Simulation summary

* NaGdI<sub>4</sub> (P2/c): r²SCAN maximum on-site magnetic moment 7.00 μB, net magnetization 0.00 T, FM stabilisation energy against the most favourable competing order -1 meV per magnetic atom
* MnTiO<sub>2</sub>(OH)<sub>2</sub> (Fdd2): r2SCAN+U maximum on-site magnetic moment 4.19 μB, net magnetization 0.00 T, FM stabilisation energy against the most favourable competing order -19 meV per magnetic atom
* ZnSc<sub>2</sub>CrO<sub>6</sub> (R3): r2SCAN+U maximum on-site magnetic moment 1.71 μB, net magnetization 0.22 T, FM stabilisation energy against the most favourable competing order 2 meV per magnetic atom
* ZnNiFeInO<sub>5</sub> (P3m1): r2SCAN+U maximum on-site magnetic moment 3.77 μB, net magnetization 0.00 T, FM stabilisation energy against the most favourable competing order -117 meV per magnetic atom
* GdInO<sub>2</sub> (C2/m): r²SCAN (remark: the magnetic order is undecided) maximum on-site magnetic moment 6.86 μB, net magnetization 0.00 T, absolute value of the spin polarization at E<sub>F</sub> 0.00 %, FM stabilisation energy against the most favourable competing order -3 meV per magnetic atom
* U<sub>2</sub>PdGa<sub>3</sub> (P6<sub>3</sub>/mmc): r²SCAN (remark: the magnetic order is undecided) maximum on-site magnetic moment 1.67 μB, net magnetization 0.00 T, absolute value of the spin polarization at E<sub>F</sub> 0.00 %, FM stabilisation energy against the most favourable competing order -4 meV per magnetic atom
* Ti<sub>5</sub>CuSn<sub>3</sub> (P6<sub>3</sub>/mcm): r2SCAN+rVV10 maximum on-site magnetic moment 0.63 μB, net magnetization 0.17 T, absolute value of the spin polarization at E<sub>F</sub> 9 %, FM stabilisation energy against the most favourable competing order 6 meV per magnetic atom
* Zr<sub>11</sub>C<sub>8</sub> (C2/m): r²SCAN (remark: the magnetic order is undecided) maximum on-site magnetic moment 0.08 μB, net magnetization 0.04 T, absolute value of the spin polarization at E<sub>F</sub> 24 %
* Sc<sub>2</sub>V<sub>4</sub>O<sub>9</sub> (P-3c1): r²SCAN maximum on-site magnetic moment 1.46 μB, net magnetization 0.00 T, FM stabilisation energy against the most favourable competing order -18 meV per magnetic atom
* Mn<sub>8</sub>Co (I4/mmm): r²SCAN maximum on-site magnetic moment 3.79 μB, net magnetization 0.00 T, absolute value of the spin polarization at E<sub>F</sub> 0.00 %
* Sr<sub>7</sub>NiRu<sub>8</sub>F<sub>48</sub> (P1): r²SCAN (remark: the magnetic order is undecided) maximum on-site magnetic moment 1.72 μB, net magnetization 0.19 T, FM stabilisation energy against the most favourable competing order 0.0 meV per magnetic atom
* CrTiTaO6 (P42nm): r2SCAN+U maximum on-site magnetic moment 2.42 μB, net magnetization 0.00 T, FM stabilisation energy against the most favourable competing order -3 meV per magnetic atom
* Mg<sub>2</sub>IrO<sub>4</sub> (C2/m): r²SCAN maximum on-site magnetic moment 0.28 μB, net magnetization 0.00 T, absolute value of the spin polarization at E<sub>F</sub> 0.00 %, FM stabilisation energy against the most favourable competing order -15.1 meV per magnetic atom
* LaTmMn<sub>2</sub>C<sub>2</sub> (P-4m2): r²SCAN (remark: 4f moments left out) maximum on-site magnetic moment 2.85 μB, net magnetization 0.00 T, absolute value of the spin polarization at E<sub>F</sub> 0.00 %, FM stabilisation energy against the most favourable competing order -112 meV per magnetic atom
* CuSnO3 (R-3c): r2SCAN+rVV10 maximum on-site magnetic moment 0.65 μB, net magnetization 0.00 T, FM stabilisation energy against the most favourable competing order -2 meV per magnetic atom
* La2IrO6 (P21/c): r²SCAN maximum on-site magnetic moment 1.11 μB, net magnetization 0.00 T, FM stabilisation energy against the most favourable competing order -21 meV per magnetic atom
* PdCrSe<sub>3</sub> (P-1): r2SCAN+rVV10 (remark: the magnetic order is undecided) maximum on-site magnetic moment 2.83 μB, net magnetization 0.00 T, absolute value of the spin polarization at E<sub>F</sub> 0.00 %, FM stabilisation energy against the most favourable competing order -4 meV per magnetic atom
* Hf<sub>3</sub>Co<sub>2</sub>Si<sub>3</sub> (Cmcm): r²SCAN (remark: the magnetic order is undecided) maximum on-site magnetic moment 0.67 μB, net magnetization 0.13 T, absolute value of the spin polarization at E<sub>F</sub> 24 %, FM stabilisation energy against the most favourable competing order 1 meV per magnetic atom
* Sr3YFeN4 (P21/m): r²SCAN (remark: the magnetic order is undecided) maximum on-site magnetic moment 2.00 μB, net magnetization 0.00 T, absolute value of the spin polarization at E<sub>F</sub> 0.00 %, FM stabilisation energy against the most favourable competing order -38 meV per magnetic atom
* Mg2Fe2Se5 (Pca21): r2SCAN+rVV10 maximum on-site magnetic moment 3.10 μB, net magnetization 0.00 T, FM stabilisation energy against the most favourable competing order -181 meV per magnetic atom
* WRu<sub>5</sub>Si<sub>4</sub> (R-3m): r²SCAN (remark: the magnetic order is undecided) maximum on-site magnetic moment 0.34 μB, net magnetization 0.06 T, absolute value of the spin polarization at E<sub>F</sub> 44 %, FM stabilisation energy against the most favourable competing order 2 meV per magnetic atom
* K<sub>4</sub>Mg<sub>2</sub>TiIrO<sub>6</sub>F<sub>6</sub> (I4/mmm): r2SCAN+rVV10 maximum on-site magnetic moment 0.94 μB, net magnetization 0.00 T, FM stabilisation energy against the most favourable competing order -68 meV per magnetic atom
* K<sub>2</sub>CeMnO<sub>4</sub> (P2/c): r2SCAN+U (remark: the magnetic order is undecided) maximum on-site magnetic moment 4.29 μB, net magnetization 0.00 T, FM stabilisation energy against the most favourable competing order 0.0 meV per magnetic atom
* Mn<sub>3</sub>FeC (Pm-3m): r²SCAN (remark: the magnetic order is undecided) maximum on-site magnetic moment 3.19 μB, net magnetization 0.00 T, absolute value of the spin polarization at E<sub>F</sub> 0.00 %, FM stabilisation energy against the most favourable competing order -1 meV per magnetic atom